Simulation summary

[r2SCAN+rVV10] Ba2MnAs2 [Ibam]: per-axis rms displacement of Ba atoms from equilibrium at 298 K = 0.112 angstrom, per-axis rms displacement of Mn atoms from equilibrium at 298 K = 0.105 angstrom, per-axis rms displacement of As atoms from equilibrium at 298 K = 0.107 angstrom
[DFT-r2SCAN] Ba2PbO3 [P-1], at 300 kelvin: median group velocity v_g of the heat carriers in the most thermally resistive direction = 0.98 km/s, κ-weighted median phonon lifetime for transport along the least conductive direction = 14 ps
[PBEsol+DMFT] Sc6CrIr5 [Immm], P = 3 GPa: largest persistent d-electron local moment in the paramagnet = 3.686 μ_B, max. d-shell μ_inst = 3.869 μ_B
[DFT-r2SCAN] CaSc3(BO3)4 [R32], (11-20) surface, ending in O over 2 O and Sc and, on the other side, ending in 4 O over 2 Sc: average surface energy = 1.08 J/m^2, mean tensile surface stress averaged over in-plane directions = 0.5 N/m
[r2SCAN+rVV10 with HSE06 band edges] KLaS2 [R-3m], Ba substitutional on K, in the growth environment that most promotes this defect: formation energy for E_F in the middle of the band gap = -1.04 eV
[TM] CaMgSeS [Amm2]: V/N = 23.5 Å³ per atom
[DFT-r2SCAN] KNi20N4 [P4/mmm]: computed band gap = 0.00 eV
[r2SCAN+U+rVV10] Mn3(SeO3)4 [P-1]: exfoliation energy per unit area = 22.4 meV/Å^2
[r2SCAN+rVV10] Tl5NpS4 [C2/m]: Bader partial charge averaged over Tl sites = 0.50 e, Bader partial charge averaged over Np sites = 1.89 e, Bader partial charge averaged over S sites = -1.09 e
[DFT-r2SCAN] HfxZr1−xC (x = 0.233) [Fm-3m], configurationally random alloy: ΔH_f = -1.02 eV atom⁻¹
[DFT-r2SCAN] Zr6OS [R-3]: Zr 4d PDOS at E_F (states/eV/Zr atom) = 0.56, O 2p PDOS at E_F (states/eV/O atom) = 0.034, S 3p PDOS at E_F (states/eV/S atom) = 0.018
[M08-HX] GaB2N2P [I-4m2], at 9 GPa: computed band gap = 4.41 eV
[DFT-r2SCAN] NbRuCoGa [F-43m], same cell size and shape as NbRuCoAl: nearest-neighbor distance averaged over all atoms = 2.628 angstrom, average distance from the Ga site to its 8 nearest neighbors = 2.628 angstrom
[DFT-r2SCAN] Sr2GaSbS5 [Cmc2_1] (remark: has imaginary modes): electronic dielectric constant = 6.36, refr. index = 2.52, n_max − n_min = 0.284, sub-gap reflectivity R = 0.187, α_el = 33.4 Å³ per formula unit, maximum polar-mode LO frequency ω_LO = 384 cm^-1
[DFT-r2SCAN] Sc4CO2N [I4/mmm]: Sc 3d PDOS at E_F (states/eV/Sc atom) = 0.30, C 2p PDOS at E_F (states/eV/C atom) = 0.090, O 2p PDOS at E_F (states/eV/O atom) = 0.028, N 2p PDOS at E_F (states/eV/N atom) = 0.051
[r2SCAN+U+rVV10] NiHfCl6 [P-31c]: per-axis rms displacement of Ni atoms from equilibrium at 0 K = 0.049 angstrom, per-axis rms displacement of Hf atoms from equilibrium at 0 K = 0.037 angstrom, per-axis rms displacement of Cl atoms from equilibrium at 0 K = 0.058 angstrom
[DFT-r2SCAN] Hf3GeSi [Cmmm]: shear modulus μ = 99.2 GPa, Young modulus = 243 GPa
[r2SCAN+rVV10] Bi(0001) on AlF3(10−10) (rhombohedral trifluoride structure) (remark: this method failed a lab check: a work of adhesion's change between two substrates): work of interfacial separation per unit area = 0.15 J/m^2, interfacial work of adhesion (bounded above by 2γ of the metal) = 0.15 J/m^2, equilibrium contact angle = 120 deg
[DFT-r2SCAN] Ru2GaGe [P4/mmm]: D(E_F) = 0.47 per eV per atom
[r2SCAN+rVV10 with HSE06 band edges] NbGa3(001)/Ga2AsP(100) [zincblende (110)] Schottky contact (remark: this method failed a lab check: a barrier's change between two metals on one substrate): electron Schottky barrier = 1.06 eV, hole Schottky barrier = 0.70 eV
[r2SCAN+rVV10] BaSnO3(110) on a UO3(110) substrate, fit 2: interface separation energy = 2.49 J/m^2, shortest nearest-neighbor distance across the interface = 2.05 angstrom, dipole-induced potential shift at the interface = -0.257 eV
[DFT-r2SCAN] Mg2SiO4 [Cmc2_1], at 300 kelvin: frequency at 50% cumulative lattice thermal conductivity = 121 cm^-1, frequency at 90% cumulative lattice thermal conductivity = 357 cm^-1
[DFT-r2SCAN] Sr5Al2Sn5 [C2/m]: ε_2^inter(0.5 eV) = 22, ε_2^inter(0.75 eV) = 22, ε_2^inter(1 eV) = 23, ε_2^inter(1.25 eV) = 18, ε_2^inter(1.5 eV) = 17, ε_2^inter(2 eV) = 18
[r2SCAN+U] CuMn2Ti3(PO4)6 [P1]: electron effective mass m* = 24.00 m_e
[DFT-HSE06] KNa2FeO3 [Pnma]: largest absolute integrated magnetization in any Fe atomic sphere = 3.70 μ_B, largest absolute integrated magnetization in any O atomic sphere = 0.21 μ_B
[r2SCAN+rVV10 with HSE06 band edges] Fm-3m MnS(100) on I4/mmm Ca4P2O(001): hole barrier from MnS into Ca4P2O = -0.43 eV, electron barrier from Ca4P2O into MnS = 0.35 eV
[DFT-r2SCAN] Ga5Ge3 [Cmcm]: magnetic moment per atom = 0.00 μB/atom
[DFT-r2SCAN] Dy6CrSi2S14 [P1]: electron effective mass m* = 2.60 m_e
[r2SCAN+U] HoCrO4 [I4_1/amd]: ΔH_f = -2.82 eV atom⁻¹
[DFT-r2SCAN] Ga2GeO5 [Pnnm]: V/N = 12.3 Å³ per atom
[DFT-r2SCAN] Cu6ZnSn [Fm-3m]: V/N = 13.0 Å³ per atom
[r2SCAN+rVV10] amorphous La2Hf2O7 (remark: a learned potential made the glass): mass density = 7.65 g cm⁻³